Task: estimate the r2SCAN result for BiIn3Pd12 (P4/mmm, no. 123).
Answer: shear modulus 41.2 GPa, Young's modulus 114 GPa, Poisson ratio 0.38, density 11.7 g/cm³, hydrostatic bulk modulus 156 GPa and universal anisotropy index 1.9

Q: What does r2SCAN give for Zn2Au2Ni (C2/m, no. 12)?
A: The shear modulus is 28.3 GPa, the Young's modulus is 79.7 GPa, the Poisson ratio is 0.41, the density is 13.3 g/cm³, the hydrostatic bulk modulus is 146 GPa and the universal anisotropy index is 3.5.

Q: What does r2SCAN give for Ca3PtSn5 (P-62m)?
A: The shear modulus is 11.2 GPa, the Young's modulus is 31.4 GPa, the Poisson ratio is 0.40, the density is 6.42 g/cm³, the hydrostatic bulk modulus is 54.5 GPa and the universal anisotropy index is 15.

Task: estimate the r2SCAN result for Al4Co2FeMn (R-3m, no. 166).
Answer: shear modulus 103 GPa and Young's modulus 252 GPa

Task: estimate the r2SCAN+rVV10 result for NbLiRb2S4 (P-1, no. 2).
Answer: shear modulus 10.3 GPa, Young's modulus 26.7 GPa, Poisson ratio 0.29, density 2.98 g/cm³, hydrostatic bulk modulus 20.6 GPa and universal anisotropy index 1.5

Q: What does r2SCAN give for In5CuS8 (C2, no. 5)?
A: The shear modulus is 18.1 GPa, the Young's modulus is 46.4 GPa, the Poisson ratio is 0.28, the density is 4.26 g/cm³, the hydrostatic bulk modulus is 35.4 GPa and the universal anisotropy index is 1.4.
When Cu0.5In2.5S4 (alloy, spinel, Fd-3m) is measured, the density is 4.85 g/cm³ (X-ray density).

Q: What does r2SCAN give for ZnSnF6 (R-3)?
A: The shear modulus is 27.6 GPa, the Young's modulus is 61.2 GPa, the Poisson ratio is 0.11, the density is 4.66 g/cm³, the hydrostatic bulk modulus is 21.2 GPa and the universal anisotropy index is 3.2.

Task: estimate the r2SCAN result for TaWC2 (R-3m).
Answer: shear modulus 215 GPa and Young's modulus 539 GPa